Computed values

r2SCAN shifted to the HSE06 gap predicts that Sr2Bi4Ti5O18 (P1, triclinic) has a n at 589 nm along the indicatrix axis 38° from the crystallographic c axis of 2.34, a RI at 589 nm (vibration direction 29° from b) of 2.34 and an index of refraction at 589 nm along a principal axis tilted 14° from a of 2.39.
r²SCAN gives RhSbSe (P213, cubic) (remark: signs depend on the cell's orientation) a nonlinear optical coefficient d14 of -15.4 pm/V.
r2SCAN+rVV10 gives Pb2GeSiO8 (C2/m, monoclinic) a formation enthalpy of -1.57 eV atom⁻¹.
r²SCAN predicts that IrIn2 (Fddd, orthorhombic) (remark: has imaginary modes; without LO-TO splitting) has a highest phonon wavenumber at q = 0 (without LO–TO splitting) of 213 cm⁻¹.